Simulation summary

HSE06+SOC gives hole transport in triclinic Al1 In1 Se3 Te1 Zn1 (#1) a Seebeck coefficient at room temperature and a carrier concentration of 1e+18 cm⁻³ of 438 μV/K, a Seebeck coefficient at room temperature and a carrier concentration of 1e+19 cm⁻³ of 249 μV/K, a Seebeck coefficient at room temperature and a carrier concentration of 1e+20 cm⁻³ of 111 μV/K and a Seebeck coefficient at room temperature and a carrier concentration of 1e+21 cm⁻³ of 52 μV/K.
DFT-r2SCAN gives tetragonal Hf3 Ru1 Zn2 (#123) an elastic stiffness constant C$_{11}$ of 240 GPa, an elastic stiffness constant C$_{12}$ of 106 GPa, an elastic stiffness constant C$_{13}$ of 116 GPa, an elastic stiffness constant C$_{33}$ of 184 GPa, an elastic stiffness constant C$_{44}$ of 84.7 GPa and an elastic stiffness constant C$_{66}$ of 92.0 GPa.
r2SCAN+rVV10 gives tetragonal Ca4 Te5 Y1 (#139) a reflectivity (450 nm) of 25 %, a reflectivity (550 nm) of 18 %, a reflectivity (633 nm) of 15 % and a reflectivity (650 nm) of 14 %.
DFT-r2SCAN gives orthorhombic B10 Be1 Pa2 (#55) a bare Drude plasma energy of 3.33 eV, a minimum Drude plasma frequency over polarization directions of 3.11 eV, an energy of the lowest plasmon mode of 19.39 eV, a solar absorptance of an opaque sample of 49 %, a daylight transmission at 10 nm thickness of 39 % and a width of the hyperbolic frequency range of 0.00 eV.
DFT-r2SCAN predicts that Sr6Ga5N (R-3c) has an elastic stiffness constant C$_{11}$ of 70.7 GPa, an elastic stiffness constant C$_{12}$ of 25.6 GPa, an elastic stiffness constant C$_{13}$ of 18.6 GPa, an elastic stiffness constant C$_{33}$ of 79.1 GPa, an elastic stiffness constant C$_{44}$ of 26.6 GPa and an elastic stiffness constant C$_{14}$ of 5.4 GPa.
r2SCAN+rVV10 gives tetragonal Fe2 Hg1 S2 (#139) an average volume per atom of 21.5 A^3/atom.
DFT-r2SCAN gives triclinic F1 Lu1 O3 Se1 (#2) a hole conductivity effective mass (directional harmonic mean) of 2.013 m_e.
DFT-r2SCAN predicts that a neutral S vacancy defect in rhombohedral As2 Ga2 S2 Sr3 (#166) has a change in net magnetic moment per vacancy of 0.00 μB.
PBEsol, with HSE06's band energies predicts that InGa3N4 (Pmn21) has a percentage of n-type resistivity due to acoustic-phonon scattering, rounded to the nearest 5% of 15 %, an electron momentum relaxation time of 180 fs, an electron mobility μ$_{e}$ along the most favorable axis, from full electron–phonon matrix elements of 1900 cm²/(V s), an absolute value of the Seebeck coefficient S at n = 10¹⁸ cm⁻³ (n-type, same model) of 230 μV/K, an electron density-of-states effective mass (HSE06) of 0.17 m_e and a μ(m*$_{DOS}$/m$_{0}$)^(3/2) for electrons of 130 cm²/(V s).
DFT-HSE06 gives Ba3WO6 (P21/c) a computed band-gap energy of 4.27 eV.
DFT-r2SCAN predicts that ZrPt (Pnma) has a reflectivity (450 nm) of 46 %, a reflectivity (550 nm) of 51 %, a reflectivity (633 nm) of 52 % and a reflectivity (650 nm) of 52 %.
DFT-r2SCAN predicts that tetragonal Ag1 K1 Li1 P1 S4 (#82) has an electric field gradient V$_{zz}$ at K of 0.30 ×10²¹ V/m², an EFG asymmetry parameter η at the K site of 0.00, a magnitude of the K quadrupole coupling constant of 0.436 MHz, a highest-frequency K NQR line of 0.218 MHz, an electric field gradient V$_{zz}$ at Li of 0.118 ×10²¹ V/m² and an EFG asymmetry parameter η at the Li site of 0.00.